Ag3F7Ni2 (C2/m, #12) was studied in r2SCAN+U, where its cell volume (Z = 2) equals 331.7 Å³ and its volume per atom equals 13.82 Å³.
Within HSEsol, CaCd3Mg12Te16 (I-43m, #217) is found to have a cell volume of 2164 Å³ and a number of atoms in the cell of 64.
Within EAM (force field), Co2TaTi (P4/mmm, #123) is found to have a cell volume (Z = 1) of 56.12 Å³.
Ni3P4RuY2 (P-4m2, #115) was studied in r2SCAN meta-GGA, where its cell volume (Z = 1) equals 145.4 Å³ and its volume per atom equals 14.54 Å³.
Within HSE06 hybrid DFT, BiO4Ru (Cmcm, #63) is found to have a cell volume of 308.6 Å³, a number of formula units Z of 4 and a volume per atom of 12.86 Å³.
AgCd2S4Tl (Pc, #7) was studied in r2SCAN+rVV10, where its cell volume equals 402.6 Å³ and its number of formula units Z equals 2.
LaNi4Si4 (I4/m, #87) was studied in r2SCAN meta-GGA, where its cell volume equals 265.3 Å³ and its number of formula units Z equals 2.
Within SevenNet-l3i5 (machine-learned potential), CuScY (I4mm, #107) is found to have a cell volume (6 atoms) of 135.9 Å³.
Al6TiW (C2/m, #12) was studied in DFT (PBEsol), where its cell volume (Z = 2) equals 241.3 Å³.
HfZr2S6 (P-31m) was studied in rVV10, where its cell volume (9 atoms) equals 206.6 Å³.
Within r2SCAN meta-GGA, Ga2GeP2Si3 (R3m, #160) is found to have a cell volume (hexagonal axes) of 491.3 Å³ and a number of formula units Z of 3.
Within r2SCAN+rVV10, RhS3V (R3m, #160) is found to have a cell volume (hexagonal axes, Z = 12) of 1025 Å³ and a volume per atom of 17.09 Å³.
defect chalcopyrite Ga2Te4Zn was studied in r2SCAN+rVV10, where its cell volume equals 421.1 Å³ and its number of atoms in the cell equals 14.
Within GFN1-xTB (tight binding), GaP (R-3m, #166) is found to have a cell volume (hexagonal axes, 12 atoms) of 282.7 Å³ and a volume per atom of 23.56 Å³.
Mg3SrTl (P4/nmm, #129) was studied in DFT (PBEsol), where its cell volume equals 270.4 Å³ and its number of formula units Z equals 2.
Within MACE-MPA-0 (machine-learned potential), C3Ga2Hf5 (R-3m, #166) is found to have a cell volume (hexagonal axes, Z = 3) of 468.6 Å³.
Within GFN1-xTB (tight binding), C7Ge (P-43m, #215) is found to have a cell volume of 57.07 Å³ and a number of atoms in the cell of 8.
WMn2B4 (Immm) was studied in DFT (PBEsol), where its cell volume (Z = 2) equals 116.6 Å³.
Within PET-OMat-S (machine-learned potential), CoFeNi10Pd4 (C2/m, #12) is found to have a cell volume of 390.8 Å³ and a number of formula units Z of 2.
AsBaPRh2 (I4mm, #107) was studied in DFT (PBEsol), where its cell volume equals 201.3 Å³ and its number of atoms in the cell equals 10.
Fe2GaInO6 (P-3m1, #164) was studied in DFT (PBE), where its cell volume equals 114.2 Å³ and its number of formula units Z equals 1.
Al3B2N4P (I-4m2, #119) was studied in PBEsol+D3(BJ), where its cell volume equals 192.1 Å³, its number of atoms in the cell equals 20 and its volume per atom equals 9.606 Å³.
As2GdKLi2 (P-3m1, #164) was studied in r2SCAN meta-GGA, where its cell volume (Z = 1) equals 139.3 Å³.
Ba2CeS6W (P4/mmm, #123) was studied in DFT (PBEsol), where its cell volume (Z = 1) equals 248.7 Å³.
Within r2SCAN+SOC, InPt2Sc (P4/mmm, #123) is found to have a cell volume of 70.44 Å³, a number of atoms in the cell of 4 and a volume per atom of 17.61 Å³.
Within r2SCAN+SOC, As5B2Ga2In (R3m, #160) is found to have a cell volume (hexagonal axes) of 604.0 Å³, a number of formula units Z of 3 and a volume per atom of 20.13 Å³.
Within optB88-vdW, CdI2-type HfSe2 is found to have a cell volume (Z = 1) of 76.11 Å³ and a volume per atom of 25.37 Å³.
CsLiS (P63/mmc, #194) was studied in r2SCAN meta-GGA, where its cell volume equals 167.0 Å³, its number of formula units Z equals 2 and its volume per atom equals 27.83 Å³.
Within DFT-LDA, MgO6Zn5 (P31m, #157) is found to have a cell volume (12 atoms) of 137.3 Å³.
Within DFT (PBEsol), MoS4Sn (Cmmm, #65) is found to have a cell volume of 249.4 Å³ and a number of formula units Z of 2.
Within r2SCAN meta-GGA, LaNa2PaS4 (P2/m, #10) is found to have a cell volume (Z = 1) of 195.5 Å³ and a volume per atom of 24.44 Å³.
Within r2SCAN meta-GGA, C2TaV2 (Cmcm, #63) is found to have a cell volume (Z = 4) of 216.2 Å³ and a volume per atom of 10.81 Å³.